Compound  Symmetry  Method  Result
Be₂Ga₃BO₈  R3  r²SCAN  volume of the conventional unit cell (hexagonal axes, Z = 9) 1261 Å³
WAg  Pm3̄m  GGA-PBEsol  unit cell volume 32.04 Å³; number of formula units Z 1; volume per atom 16.02 Å³
LaTi₂NbO₇  Cmcm  GGA-PBE  cell volume V (44 atoms) 553.7 Å³
Ti₄AlAs  I422  r²SCAN  volume of the conventional unit cell (12 atoms) 195.4 Å³